Formula	Space group	Functional	Result
orthorhombic RbKPtS2	Imm2, #44	DFT-HSE06	calculated band gap 2.41 eV
orthorhombic V4Mo3Ru	Pmmm, #47	DFT-r2SCAN	elastic tensor component C11 445 GPa; elastic tensor component C12 150 GPa; elastic tensor component C13 143 GPa; elastic tensor component C22 378 GPa; elastic tensor component C23 216 GPa; elastic tensor component C33 386 GPa